Simulation summary

(10-12) SrMn2Sb2 surface [P-3m1], outermost layer Sb, subsurface Mn, from the bulk band edges by r2SCAN+rVV10 → conduction band minimum below the vacuum level 3.67 eV
La4Cu6MnS10 [P-1] by PBE+U → Mn spin moment 4.44 μB
VClBr3 [Pmn21], at 2 gigapascals by rev-vdW-DF2 → density of states N(E) averaged over approximately E_F ± 0.2 eV 0.876 states/eV per atom, electron spin polarization in an energy window around E_F 100 %, largest on-site spin moment 1.006 μB
Ba2PdCuBi2 [P-6m2] by r2SCAN+rVV10 → atomic volume 30.8 Å³ per atom
Bi3FeMo2O12 [C2/c] by r2SCAN+U → average volume of bismuth atoms by Bader partitioning 17.3 Å3, average volume of iron atoms by Bader partitioning 9.0 Å3, average volume of molybdenum atoms by Bader partitioning 9.9 Å3, average volume of oxygen atoms by Bader partitioning 14.0 Å3
CuV4O11 [Cm] by r²SCAN → zz component of the Cu electric-field-gradient tensor in its principal axis system 14.9 ×10²¹ V/m², EFG asymmetry parameter η at the Cu site 0.45, size of the Cu NMR quadrupolar coupling C_Q 79.1 MHz, max. NQR freq. (Cu) 40.9 MHz
CoRhAl2 [P4/mmm] by r²SCAN (remark: metallic, and in good metals electrons carry most of the heat) → B/G ratio 1.59, longitudinal speed of sound 7.09 km/s, v_t 4.14 km/s, average acoustic velocity 4.59 km/s, Θ_D 592 K, κ_L,min 1.6 W/m-K
Tm2Ni2In [Cmmm] by r²SCAN → ε′(633 nm) -6.3, imaginary dielectric function ε_2(633 nm) 16
AlN, complex formed by a hydrogen interstitial defect and a hydrogen interstitial defect (H_i–H_i) by PBE0 → (2+/0) thermodynamic transition level above the valence band edge 2.68 eV, (0/2-) thermodynamic transition level above the valence band edge 4.59 eV
MgCu4Al3 [P4/mmm] by r²SCAN → bare Drude plasma energy 6.93 eV, lowest plasmon energy 15.56 eV, −ε′/ε″ (633 nm) 0.30, solar absorptance α_s (opaque) 29 %, luminous transmittance T_lum for a 10 nm thin film 11 %, energy width ΔE of the hyperbolic window 0.00 eV
monoclinic FeAsO4 [P21/c] by r2SCAN+U (remark: without LO-TO splitting) → highest phonon wavenumber at q = 0 (without LO–TO splitting) 956 cm^-1
CaIrPdGa2 [P4/nmm] by r²SCAN → modulus of elasticity in shear 27.7 GPa, Young's modulus of elasticity 76.9 GPa, Poisson's coefficient ν 0.39, crystal density 8.65 g/cc, bulk modulus 112 GPa, universal anisotropy index A^U 0.48